Simulation summary

Task: estimate the HSE result for the (001) surface of Sr2MgTeO6 (space group C2/m) (ending in half a plane of Mg over O, from the bulk band edges).
Answer: surface EA 0.8 eV

Q: What does r²SCAN give for a (301)-oriented BiRuO4 surface (space group C2/c) (top layer BiRuO4, then BiRuO4, from the bulk band edges)?
A: The surface EA is 5.7 eV.

Task: estimate the HSE result for a (001)-oriented In3SbS6 surface (space group P21/m) (top layer S, then In, S and In, from the bulk band edges).
Answer: surface EA 4.5 eV

Q: What does HSE give for a (110)-oriented pyrochlore Mn2In2O7 surface (top layer a half-occupied layer of MnIn, then 2 O, from the bulk band edges)?
A: The surface EA is 4.2 eV.

Q: What does optB86b-vdW give for a (110)-oriented ordered CdS0.5Se0.5 surface (space group I41/amd) (film thickness 7.8 Å)?
A: The surface EA is 5.1 eV.

Q: What does HSE give for the (110) surface of LuAsO4 (space group I41/amd) (ending in 2 O over LuAs, from the bulk band edges)?
A: The surface EA is 3.4 eV.

Task: estimate the GGA-PBEsol result for the (11-20) surface of Mg2Zn3S4Te (space group R3m) (7.9 Å film).
Answer: surface EA 3.5 eV

Task: estimate the HSE result for a (10-1)-oriented CuMg2V2O8 surface (space group P21/c) (top layer O, then O and O, from the bulk band edges).
Answer: surface EA 5.0 eV

Q: What does r²SCAN give for a (112)-oriented Sr3AlHO4 surface (space group I4/mcm) (top layer a half-occupied layer of Sr4O2, then 2 O, from the bulk band edges)?
A: The surface EA is -2.1 eV.

Task: estimate the HSEsol+SOC result for a (100)-oriented ordered Si0.5Sn0.5 surface (space group Pmna) (H-capped slab of thickness 8.3 Å) (remark: doubtful: this k-mesh is coarse for a metal).
Answer: surface EA 3.6 eV

Q: What does r²SCAN give for a (010)-oriented Sr2ZnNBi surface (space group P21/m) (film thickness 4.2 Å)?
A: The surface EA is 1.9 eV.

Task: estimate the HSE result for a (010)-oriented surface of potassium strontium hexanitrocuprate(II) (K2SrCu(NO2)6) (space group Fmmm) (top layer N, then K2O4, from the bulk band edges).
Answer: surface EA 3.5 eV

Q: What does PBEsol+D3(BJ) give for the (001) surface of AlP (space group P42/mnm) (11.7 Å film)?
A: The surface EA is 4.0 eV.

Q: What does HSE give for a (110)-oriented ordered CuGaTe0.5Se1.5 surface (space group C2) (top layer Cu, then Se, from the bulk band edges)?
A: The surface EA is 4.3 eV.

Task: estimate the HSE result for a (100)-oriented SiSeS surface (space group C2/m) (top layer Se, then S, from the bulk band edges).
Answer: surface EA 3.3 eV

Q: What does GGA-PBEsol give for a two-dimensional crystal of ScAlCl6 (strained +0.75% along both in-plane axes)?
A: The EA is 4.2 eV.

Q: What does HSE give for a (100)-oriented ZnNiP4O12 surface (space group C2/c) (top layer O (out of PO), then a half-occupied layer of Ni, O, P (out of PO) and O, from the bulk band edges)?
A: The surface EA is 3.6 eV.

Task: estimate the HSE result for the (11-2) surface of AgSnVO5 (space group C2/c) (ending in O over O and AgVO, from the bulk band edges).
Answer: surface EA 5.5 eV

Task: estimate the HSE result for a (011)-oriented Rb2AgVS4 surface (space group Fddd) (top layer Rb, then S, from the bulk band edges).
Answer: surface EA 2.1 eV

Task: estimate the HSE result for the (010) surface of Ge4Te3Se (space group P2/c) (ending in 2 Te over 2 Ge, from the bulk band edges).
Answer: surface EA 3.9 eV

Q: What does HSE give for a (10-11)-oriented CaGa2As2 surface (space group R-3m) (top layer a half-occupied layer of Ca, then As, from the bulk band edges)?
A: The surface EA is 2.3 eV.

Q: What does optB86b-vdW give for a two-dimensional crystal of divanadium pentoxide (V2O5) (space group C2/m) (thickness of 2 layers)?
A: The surface EA is 6.9 eV.
Measurements on V2O5 (Pmmn) find a surface electron affinity of 6.46 eV.

Q: What does HSE give for a (10-11)-oriented Ti2Ru3As2 surface (space group R3m) (top layer As, then Ru, Ti, Ru, As and Ru, from the bulk band edges)?
A: The surface EA is 3.5 eV.

Q: What does r2SCAN+rVV10 give for a (110)-oriented AsSe2 surface (space group C2/m) (top layer As, then AsSe, from the bulk band edges)?
A: The surface EA is 4.2 eV.